DFT results

V₂O₃F (Cmcm) | r2SCAN+U | mean Bader atomic volume of vanadium: 7.5 Å3 | mean Bader atomic volume of oxygen: 12.2 Å3 | mean Bader atomic volume of fluorine: 11.7 Å3
Ta₃Ru deposited on a-ZrO₂ | r2SCAN with HSE06 band edges (remark: a learned potential made the glass; doubtful) | Φ_Bp: 3.904 eV
TaC (P6₃/mmc) | SCAN | density of states within about 0.2 eV of the Fermi energy: 0.381 states/eV per atom | mean carrier speed at the Fermi energy: 6.952 10⁵ m/s
RbLiHg₂F₈ (P-1) | r²SCAN | distance to the convex hull: 41 meV per atom | cohesive energy: 2.73 eV atom⁻¹ | density ρ: 5.49 g/cm^3 | energy of formation including the spin-orbit interaction: -1.886 eV atom⁻¹